Computed values

Compound  Functional  VBO (film − the substrate) [eV]  CBO (film − the substrate) [eV]
P-3m1 CaCd2As2(10-11) on P-31m CaSb2O6(10-11)  r²SCAN+rVV10 with HSE06 band edges  4.14  0.25
I4/mmm CsAuCl3(112) on R3m GeTe(11-20)  r²SCAN+rVV10 with HSE06 band edges  -1.15  -1.01
RuSi(100) [P213] deposited on BAs(100) [F-43m], fit 2  r²SCAN+rVV10 with HSE06 band edges  -0.0873  -1.15
AgInS2(110) [I-42d] deposited on Bi2S3(100) [Pnma]  r²SCAN+rVV10 with HSE06 band edges  0.540  0.368